First-principles data

Compound & Space group & Theory & Result \\
\hline
monoclinic YEr$_{2}$Tl$_{3}$S$_{6}$ & C2/m, no. 12 & r2SCAN+rVV10 shifted to the HSE06 gap & refractive index at 589 nm for light polarized along a 2.73; refractive index n$_{b}$ at 589 nm 2.73; refractive index n for 589 nm light polarised normal to (001) 2.84 \\
monoclinic Ag$_{2}$GeF$_{6}$ & P2$_{1}$/c, no. 14 & r2SCAN shifted to the HSE06 gap & 589 nm refractive index for polarization 23° off the c-axis 1.58; refractive index n$_{b}$ at 589 nm 1.58; refractive index at 589 nm in a direction 55° from the a axis 1.61 \\
orthorhombic OsScFe$_{2}$O$_{8}$ & Cmmm, no. 65 & r2SCAN+U shifted to the HSE06 gap & refractive index at 589 nm for light polarized along a 3.41; refractive index n$_{b}$ at 589 nm 3.63; refractive index n in the crystallographic c direction at λ = 589 nm 3.41 \\
KLiY2O4 & Cmcm & r2SCAN shifted to the HSE06 gap & refractive index at 589 nm for light polarized along a 1.86; refractive index n$_{b}$ at 589 nm 1.83; refractive index n in the crystallographic c direction at λ = 589 nm 1.84 \\
monoclinic PuLaK$_{2}$Se$_{4}$ & P2/m, no. 10 & r2SCAN+rVV10 shifted to the HSE06 gap & index of refraction at 589 nm almost perpendicular to the ab-plane 2.18; refractive index at 589 nm in a direction 4° from the a axis 2.41; refractive index n$_{b}$ at 589 nm 2.50 \\
trigonal SnBiSe & P3m1, no. 156 & r2SCAN+rVV10 shifted to the HSE06 gap & n$_{⊥c}$ (λ = 589 nm) 5.26; refractive index n in the crystallographic c direction at λ = 589 nm 5.51 \\
K2NaInSb2 & Cmce & r2SCAN+rVV10 shifted to the HSE06 gap & refractive index at 589 nm for light polarized along a 4.07; refractive index n$_{b}$ at 589 nm 3.58; refractive index n in the crystallographic c direction at λ = 589 nm 3.88 \\
orthorhombic Cu$_{2}$BaGeSe$_{4}$ & I222, no. 23 & r2SCAN+rVV10 shifted to the HSE06 gap & refractive index at 589 nm for light polarized along a 3.06; refractive index n$_{b}$ at 589 nm 2.88; refractive index n in the crystallographic c direction at λ = 589 nm 2.84 \\
monoclinic Sn$_{2}$SiSe$_{4}$ & P2$_{1}$/c, no. 14 & r2SCAN+rVV10 shifted to the HSE06 gap & refractive index n$_{b}$ at 589 nm 3.30; index of refraction at 589 nm almost perpendicular to the ab-plane 3.50; refractive index at 589 nm in a direction 3° from the a axis 3.66 \\
monoclinic AgTeF$_{5}$ & C2/c, no. 15 & r2SCAN shifted to the HSE06 gap & refractive index n$_{b}$ at 589 nm 1.76; refractive index at 589 nm normal to the bc plane 1.80; refractive index n in the crystallographic c direction at λ = 589 nm 2.41 \\
monoclinic VTiNaS$_{4}$ & Cm, no. 8 & r2SCAN shifted to the HSE06 gap & refractive index n$_{b}$ at 589 nm 2.08; refractive index n in the crystallographic c direction at λ = 589 nm 3.32; refractive index at 589 nm normal to the bc plane 2.65 \\
monoclinic TiP$_{2}$O$_{7}$ & C2/c, no. 15 & r2SCAN shifted to the HSE06 gap & refractive index at 589 nm in a direction 12° from the a axis 1.87; refractive index n$_{b}$ at 589 nm 1.90; 589 nm refractive index for polarization 25° off the c-axis 1.94 \\